Ba7Cl2H12 [P-6] by r²SCAN -> hole effective mass mh* in the (001) plane 35 m_0, c-axis hole mass mh,c 1.3 m_0
O6Pb3Te [R-3] by r²SCAN -> hole effective mass mh* in the (001) plane 1.5 m_0, c-axis hole mass mh,c 2.9 m_0
Cs2Ac2NpSe6 [C2/m] by r²SCAN+rVV10 -> mh* along b 1.6 m_0, effective hole mass parallel to a 4.7 m_0
I6Sn2V [C2/m] by r²SCAN+U+rVV10 -> hole mass 9° off [10−1] 0.64 m_0, hole mass 17° off [101] 1.2 m_0, mh* along b 1.3 m_0